First-principles data

According to r²SCAN, HoTi2Al in R-3m (remark: 4f moments left out) has a magnetic moment of 0.00 μB per formula unit. At the PBE level, orthorhombic CuZn4O5 in Imm2, no. 44 (remark: doubtful: the run may have ended in a false, metastable or unconverged electronic or spin state) shows a total magnetic moment of 0.00 μB per formula unit. According to r²SCAN, Sr3SmRhO6 in R-3c (remark: 4f moments left out) has a magnetic moment of 0.00 μB/formula unit. At the r²SCAN+rVV10 level, RbHTe in Pmc21 shows a total magnetic moment of 0.00 μB per formula unit.